Ba2PdO3 (space group Immm)
functional: r2SCAN+rVV10
unit cell volume: 207.5 Å³
number of formula units Z: 2

CaLuZn4 (space group F-43m)
functional: PBEsol
unit cell volume: 434.5 Å³
number of formula units Z: 4